Calculated properties

Compound	Method	Result
Cu–0.09% Zr with a grain size of 200 nm and Σ5(310) grain boundaries	PBE activation and segregation energies in a Korhonen-type stress, solute and void model	log10 of the lifetime in hours 6.40
4 nm of TiN with Σ5(210) boundaries lined with Hf and Cl	PBE with saddles	log10 of the lifetime in hours 13.3; migration barrier of copper 1.21 eV; boundary energy 0.217 J/m²